1. TiMoCAs (space group P63mc, hexagonal): HSE06 volume of the conventional unit cell 103.2 Å³, number of formula units Z 2
2. Ca4GdMg4 (space group I4/mmm, tetragonal): PBE unit cell volume (Z = 2) 571.1 Å³
3. Mg2Zr2Al (space group I4/mmm, tetragonal): r2SCAN unit cell volume 211.4 Å³, number of atoms in the cell 10
4. Ag2InAlO4 (space group R-3m, rhombohedral): r2SCAN conventional cell volume (hexagonal axes) 295.9 Å³, number of formula units Z 3
5. beta-sodium disulphide (space group P63/mmc, hexagonal): PBEsol cell volume V (Z = 2) 173.8 Å³
6. Ag2TaSbO6 (space group P23, cubic): r2SCAN+rVV10 unit cell volume 824.4 Å³, number of atoms in the cell 60
7. LiLaCdAs2 (space group Pmmm, orthorhombic): PET-OMat-S (machine-learned potential) unit cell volume 111.2 Å³, number of atoms in the cell 5
8. SrBi2O6 (space group P-31m, trigonal): r2SCAN cell volume 144.3 Å³, number of formula units Z 1, volume per atom 16.03 Å³
9. CsCrN2 (space group Fd-3m, cubic): r2SCAN unit-cell volume 550.4 Å³, number of formula units Z 8
10. Ba3HfSn2O9 (space group P-3m1, trigonal): vdW-DF-cx unit cell volume (Z = 1) 217.2 Å³
11. MnF6 (space group P-1, triclinic): r2SCAN+U volume of the unit cell (7 atoms) 85.12 Å³, volume per atom 12.16 Å³
12. Zn2Pd3PtSi4 (space group C2, monoclinic): PBEsol cell volume V 315.7 Å³, number of atoms in the cell 20, volume per atom 15.78 Å³
13. mercuric cyanamide (space group P21/c, monoclinic): rVV10 unit cell volume 251.9 Å³, number of atoms in the cell 16, volume per atom 15.74 Å³
14. La2YSnSb (space group Pmc21, orthorhombic): PBEsol volume of the unit cell (10 atoms) 304.7 Å³, volume per atom 30.47 Å³
15. Y3LuGa3B (space group Cm, monoclinic): r2SCAN unit-cell volume 346.6 Å³, number of atoms in the cell 16, volume per atom 21.66 Å³
16. Sr2Pd2In (space group C2/c, monoclinic): PET-OMat-S (machine-learned potential) unit cell volume (20 atoms) 527.6 Å³